Simulation summary

DFT (r2SCAN) gives PbVNi₂ in P4/nmm, #129 a conventional cell volume (Z = 2) of 131.9 Å³ and a volume per atom of 16.49 Å³. DFT (r2SCAN) gives RbRa2AtO6 in R-3 a volume of the unit cell (hexagonal axes, 30 atoms) of 567.6 Å³. r2SCAN+D3(BJ) gives Sb₂As₂Se₃Te₃ in R3m, #160 a unit cell volume (hexagonal axes) of 825.7 Å³ and a number of atoms in the cell of 30. DFT (r2SCAN) gives LuCuZn3Te5 in P3m1 a unit-cell volume of 280.9 Å³ and a number of formula units Z of 1. DFT (r2SCAN) gives Al₄AuCuSc₆ in I4/mmm, #139 a unit cell volume (24 atoms) of 454.9 Å³ and a volume per atom of 18.95 Å³. DFT (r2SCAN) predicts that Zr2Ta2Rh in I4/mmm has a unit cell volume of 186.9 Å³ and a number of atoms in the cell of 10. PET-OMat-S (machine-learned potential) predicts that Ti2CuGe in P4/mmm has a conventional cell volume (Z = 1) of 59.62 Å³ and a volume per atom of 14.91 Å³. MACE-MPA-0 (machine-learned potential) gives Ga₂NiIr₂Ti₃Si in Amm2, #38 a cell volume V of 259.9 Å³ and a number of atoms in the cell of 18.